{"compound": "In4AsP3", "space_group": "Amm2", "method": "r2SCAN+rVV10", "volume of the conventional unit cell (16 atoms) [Å³]": 417.9}
{"compound": "Rb2HgTe2", "space_group": "Cmc21", "method": "r2SCAN+rVV10", "unit cell volume [Å³]": 803.0, "number of formula units Z": 4}
{"compound": "BaSnSb", "space_group": "P4/nmm", "method": "r2SCAN+rVV10", "cell volume V (6 atoms) [Å³]": 230.2, "volume per atom [Å³]": 38.36}
{"compound": "ZrTi2Pt", "space_group": "P42/mmc", "method": "r2SCAN+rVV10", "volume of the unit cell [Å³]": 137.8, "number of formula units Z": 2}
{"compound": "GST124", "space_group": "R-3m", "method": "r2SCAN meta-GGA", "unit cell volume (hexagonal axes, 21 atoms) [Å³]": 627.0}
{"compound": "ZrNiP", "space_group": "P-6m2", "method": "rSCAN", "unit cell volume (3 atoms) [Å³]": 44.00, "volume per atom [Å³]": 14.67}
{"compound": "Li2N2S5O", "space_group": "C2", "method": "DFT-LDA", "conventional cell volume [Å³]": 292.0, "number of atoms in the cell": 20}
{"compound": "germanium disulfide-II", "method": "PBE+D3(BJ)", "cell volume (Z = 4) [Å³]": 274.9, "volume per atom [Å³]": 22.91}
{"compound": "La3GaO", "space_group": "Pm-3m", "method": "HSE06 hybrid DFT", "unit cell volume [Å³]": 125.2, "number of atoms in the cell": 5}
{"compound": "LuPtSn", "space_group": "Pnma", "method": "r2SCAN meta-GGA", "volume of the conventional unit cell [Å³]": 252.6, "number of formula units Z": 4}
{"compound": "Nb2Co2Pt", "space_group": "P4/mbm", "method": "r2SCAN meta-GGA", "volume of the conventional unit cell (Z = 2) [Å³]": 141.4, "volume per atom [Å³]": 14.14}
{"compound": "antiperovskite Na3HTe", "method": "r2SCAN meta-GGA", "conventional cell volume [Å³]": 105.2, "number of formula units Z": 1, "volume per atom [Å³]": 21.04}
{"compound": "ZnCd2SeTe2", "space_group": "P3m1", "method": "DFT-LDA", "unit cell volume (Z = 1) [Å³]": 175.0, "volume per atom [Å³]": 29.16}
{"compound": "Ta3VAu2", "space_group": "P1", "method": "GGA-PBEsol", "unit cell volume [Å³]": 99.34, "number of formula units Z": 1}
{"compound": "NbV2Zn3", "space_group": "C2/m", "method": "DFT-LDA", "unit cell volume (Z = 2) [Å³]": 159.4}
{"compound": "Cu4SnTe4", "space_group": "P-3m1", "method": "r2SCAN+rVV10", "unit-cell volume [Å³]": 216.0, "number of formula units Z": 1, "volume per atom [Å³]": 24.00}
{"compound": "ScCo2Pt", "space_group": "P4mm", "method": "r2SCAN meta-GGA", "conventional cell volume [Å³]": 865.2, "number of atoms in the cell": 60}
{"compound": "Sb4TeSe3Cl4", "space_group": "P3m1", "method": "rVV10", "cell volume V (Z = 1) [Å³]": 353.9}
{"compound": "VZn3", "space_group": "Pm-3m", "method": "GGA-PBE", "cell volume V [Å³]": 55.93, "number of atoms in the cell": 4}
{"compound": "Ti6C3SO", "space_group": "C2", "method": "GGA-PBEsol", "cell volume V [Å³]": 256.7, "number of formula units Z": 2, "volume per atom [Å³]": 11.67}
{"compound": "SrPbGe2O6", "space_group": "P4/mmm", "method": "r2SCAN meta-GGA", "volume of the conventional unit cell [Å³]": 112.0, "number of atoms in the cell": 10}
{"compound": "Sc2IrAg", "space_group": "Immm", "method": "HSE06 hybrid DFT", "unit-cell volume (Z = 2) [Å³]": 144.0}
{"compound": "InFeCl6", "space_group": "P-1", "method": "r2SCAN+rVV10", "volume of the unit cell (8 atoms) [Å³]": 179.6, "volume per atom [Å³]": 22.45}
{"compound": "Y3Ni4Ga4", "space_group": "Immm", "method": "r2SCAN meta-GGA", "volume of the unit cell (22 atoms) [Å³]": 385.2}
{"compound": "Pd4BiP", "space_group": "Cm", "method": "PET-MAD-S 1.6 (machine-learned potential)", "volume of the conventional unit cell (Z = 4) [Å³]": 413.8, "volume per atom [Å³]": 17.24}
{"compound": "CuPtO2", "space_group": "Pmmm", "method": "r2SCAN meta-GGA", "cell volume V (Z = 1) [Å³]": 47.56}
{"compound": "NaScCr2O8·2H2O", "space_group": "C2/c", "method": "r2SCAN meta-GGA", "unit-cell volume (72 atoms) [Å³]": 801.4, "volume per atom [Å³]": 11.13}
{"compound": "CuAgO", "space_group": "Cmme", "method": "MACE-MPA-0 (machine-learned potential)", "cell volume [Å³]": 189.2, "number of atoms in the cell": 12}
{"compound": "Sr2HfSe4", "space_group": "Pbam", "method": "PET-OMat-S (machine-learned potential)", "volume of the conventional unit cell (14 atoms) [Å³]": 403.0}
{"compound": "VSeCl", "space_group": "C2/m", "method": "HSE06+D3(BJ)", "conventional cell volume [Å³]": 228.0, "number of atoms in the cell": 12}
{"compound": "Ti2NbRe", "space_group": "Fm-3m", "method": "r2SCAN meta-GGA", "conventional cell volume (Z = 4) [Å³]": 257.4}
{"compound": "RbLiTe", "space_group": "P4/nmm", "method": "r2SCAN+rVV10", "conventional cell volume [Å³]": 190.9, "number of atoms in the cell": 6, "volume per atom [Å³]": 31.82}